At the r²SCAN level, monoclinic Ba₄Mg(CN₂)₄F₂ (P2₁/c, No. 14) shows a first-order pressure coefficient of the electronic gap of -4.9 meV/GPa, a theoretical volumetric deformation potential of the energy gap of 0.33 eV, a theoretical volume deformation potential of the minimum direct band gap of -0.03 eV and a K of 67.6 GPa.
According to r2SCAN+rVV10, hexagonal boron nitride (uniaxial strain ε = +1% along [11̄00]) has an a of 2.519 Å, a c of 6.536 Å, a density ρ of 2.309 g/cm^3, a ⟨dNN⟩ of 1.447 Å, a d_min(N–first shell) of 1.447 Å and a longest N bond length in the first coordination shell of 1.455 Å. Experimentally, unstrained BN (hexagonal B12, P63/mmc) has a = 2.52, c = 6.7 Å. Experimentally, unstrained BN (hexagonal, P63/mmc) has a density of 2.3 g/cm³.
At the r2SCAN + spin-orbit coupling level, trigonal SrCa₂Bi₂ (P3̄m1, No. 164) shows a SOC-induced valence-band spin splitting of 0.00 meV, a spin-splitting parameter α of the valence band of 0.00 eV Å, a SOC-induced conduction-band spin splitting of 0.00 meV and a spin-splitting coefficient αCB of 0.00 eV Å.
At the r²SCAN level, orthorhombic Li₄Ca₃P₄ (Immm, No. 71) shows a r2SCAN-BTE κl ∥ a at 300 K of 6.05 W m-1 K-1, a phonon thermal conductivity along b at 300 K from r²SCAN Boltzmann transport calculations of 4.06 W m-1 K-1, a c-axis phonon thermal conductivity κph at T = 300 K (Boltzmann transport equation, r²SCAN meta-GGA) of 3.37 W m-1 K-1, a phonon mean free path at 50% cumulative lattice thermal conductivity at 300 K (BTE, r2SCAN) of 18.0 nm, an isotropic average of the lattice thermal conductivity tensor at 300 K without isotopic disorder (phonon Boltzmann equation, r2SCAN meta-GGA) of 4.60 W m-1 K-1 and a four-phonon contribution to the total scattering rate of heat-carrying phonons at 300 K (BTE, r2SCAN) of 8.8 %.
At the r²SCAN level, La3NiRh (C2/m) (remark: metallic, and in good metals electrons carry most of the heat) shows a Pugh ratio (K/G) of 5.12, a vl of 2.63 km s⁻¹, a transverse sound velocity of 1.04 km s⁻¹, a mean sound speed of 1.17 km s⁻¹, a Debye temperature of 114 K and a lower limit of lattice thermal conductivity of 0.28 W m-1 K-1.
At the PBEsol level, tetragonal V₅Fe (P4/mmm, No. 123) (in the Ta₅Fe lattice) (remark: doubtful) shows a lowest zone-center optical phonon frequency (negative if imaginary) of 72.29 cm⁻¹.
At the r²SCAN level, tetragonal Zr₂TaPd₉ (P4/mmm, No. 123) shows a principal EFG component Vzz at the Zr site of -0.60 ×10²¹ V/m², an EFG asymmetry parameter η at the Zr site of 0.00, an absolute value of eQV_zz/h at the zirconium nucleus of 2.55 MHz, a highest Zr NQR frequency of 0.764 MHz, a principal EFG component Vzz at the Ta site of 5.67 ×10²¹ V/m² and an EFG asymmetry parameter η at the Ta site of 0.00.
At the r²SCAN level, Ruddlesden–Popper Sr₄Ti₃O₁₀ shows a conduction-band density-of-states effective mass of 1.6 m_e, a 300 K effective density of conduction-band states NC of 5e+19 cm⁻³, a CB1–CB2 separation of 0.01 eV, a hole effective mass of 2.5 m_e, a valence band DOS mass of 4.1 m_e and a hole effective density of states (Nv) at 300 K of 2.1e+20 cm⁻³.
According to r²SCAN, perovskite barium hafnium sulfide has a highest infrared-active longitudinal optical mode frequency of 360 cm⁻¹.
At the r²SCAN level, a (103) slab of tetragonal dimagnesium silicate (Mg₂SiO₄) (I4/mmm, No. 139) shows a surface energy σ of 0.28 J/m2.
At the r²SCAN level, LiCeHf2N4 (Cmcm) shows a total magnetic moment per atom of 0.10 μB/atom.
At the r²SCAN level, orthorhombic Ca₃Pt₂Ge₂ (Pbcm, No. 57) shows a Ca 3d partial density of states at the Fermi level per eV per Ca atom of 0.25, a Pt 5d partial density of states at the Fermi level per eV per Pt atom of 0.24, a Ge 4s partial density of states at the Fermi level per eV per Ge atom of 0.028 and a Ge 4p partial density of states at the Fermi level per eV per Ge atom of 0.45.
At the r²SCAN level, rhombohedral Sc₃GaO₆ (R3̄, No. 148) shows a mean vibrational wavenumber of the Sc sublattice of 296 cm⁻¹, a mean vibrational wavenumber of the Ga sublattice of 235 cm⁻¹ and a mean vibrational wavenumber of the O sublattice of 443 cm⁻¹.
According to r²SCAN, hexagonal Sc₆CoAs₂ (P6̄2m, No. 189) has a total magnetic moment per atom of 0.40 μB/atom.
At the r2SCAN and HSE06 level, Nd3BeCrS7 (P63) (remark: signs depend on the cell's orientation) shows a piezoelectric charge constant (d14) of -3.1 pC/N, a piezoelectric charge constant (d15) of 5.5 pC/N, a piezoelectric charge constant (d31) of 4.6 pC/N and a piezoelectric charge constant (d33) of -12.3 pC/N.
According to r²SCAN, tetragonal Ti₃Mn₂ (P4/mmm, No. 123) has an ε2^inter(0.5 eV) of 84, an ε2^inter(0.75 eV) of 46, an ε2^inter(1 eV) of 32, an ε2^inter(1.25 eV) of 26, an ε2^inter(1.5 eV) of 22 and an ε2^inter(2 eV) of 17.